DFT results

[DFT-r2SCAN] BiAsO4 (Pmn21, orthorhombic): mean Bader charge on bismuth atoms = 2.10 e, mean Bader charge on arsenic atoms = 2.80 e, mean Bader charge on oxygen atoms = -1.23 e
[r2SCAN+U] CeCu3Mn4O12 (Im-3): mean Bader charge on cerium atoms = 2.37 e, mean Bader charge on copper atoms = 1.19 e, mean Bader charge on manganese atoms = 1.92 e, mean Bader charge on oxygen atoms = -1.14 e